First-principles data

tetragonal Mg7Sn (space group I4/mmm, #139), (001) surface plane, terminated by 2 Mg, with 2 Mg and 2 Mg beneath by r2SCAN => work function Φ 3.8 eV